Task: estimate the r2SCAN result for MoCo2B4 in Immm.
Answer: ε_2^inter(3 eV) 15 and ε_2^inter(5 eV) 11

Q: What does r2SCAN give for La2Ag3InGa4 in P-4m2?
A: The ε_2^inter(0.5 eV) is 63, the ε_2^inter(0.75 eV) is 32, the ε_2^inter(1 eV) is 24, the ε_2^inter(1.25 eV) is 20, the ε_2^inter(1.5 eV) is 22 and the ε_2^inter(2 eV) is 17.

Task: estimate the r2SCAN result for Zr8Bi in I4/mmm.
Answer: ε_2^inter(0.5 eV) 99, ε_2^inter(0.75 eV) 68, ε_2^inter(1 eV) 53, ε_2^inter(1.25 eV) 37, ε_2^inter(1.5 eV) 28 and ε_2^inter(2 eV) 23

Q: What does r2SCAN give for Mg3Ni2Cu intermetallic in Cmmm?
A: The ε_2^inter(0.5 eV) is 69, the ε_2^inter(0.75 eV) is 27, the ε_2^inter(1 eV) is 19, the ε_2^inter(1.25 eV) is 15, the ε_2^inter(1.5 eV) is 14 and the ε_2^inter(2 eV) is 15.